compound; space group; case; method; E(+/-) - E_VBM [eV]; E_CBM - E(+/-) [eV]
α-gallium phosphate; P3121; interstitial H (H_i); HSE06; 4.59; 2.10